First-principles data

Formula & Space group & Theory & Bulk modulus [GPa] \\
\hline
alpha-molybdenum trioxide & - & r2SCAN+rVV10 & 61 \\
RbAlSi & P-6m2 & AM05 & 34 \\
cubic InSc3 & - & PBEsol & 67 \\
stannite-type CdCu2SiTe4 & - & PBEsol & 56 \\
C4HfTi5 & #12 & PBEsol & 183 \\
CuP & #61 & r2SCAN & 116 \\
AsBa4Cl5 & #71 & PBEsol & 27 \\
CaMgO6WY & #8 & SevenNet-0 (machine-learned potential) & 138 \\